Simulation summary

TiNbC [R3m, No. 160]
functional: r2SCAN
cell volume V (hexagonal axes, Z = 3): 123.1 Å³
volume per atom: 13.68 Å³

RhPdZnGe [P4mm, No. 99]
functional: r²SCAN+D3(BJ)-ATM
cell volume V (4 atoms): 56.09 Å³

cinnabar-type HgSe [P3221]
functional: r²SCAN+D3(BJ)
cell volume V (Z = 3): 158.4 Å³
volume per atom: 26.40 Å³

MnRuRhGe [F4̄3m, No. 216]
functional: PBEsol
cell volume V: 211.7 Å³
number of atoms in the cell: 16

KZrO₃ [C2/m, No. 12]
functional: HSEsol+SOC
cell volume V: 281.7 Å³
number of atoms in the cell: 20

Cu₃HfTe₄ [P4̄3m, No. 215]
functional: rev-vdW-DF2
cell volume V (8 atoms): 209.3 Å³
volume per atom: 26.16 Å³

Zr3MnN [Cmcm]
functional: r²SCAN+rVV10
cell volume V (Z = 4): 342.4 Å³

ordered Si₀.₇₅Ge₀.₂₅ [P4̄m2, No. 115]
functional: LDA
cell volume V: 81.31 Å³
number of atoms in the cell: 4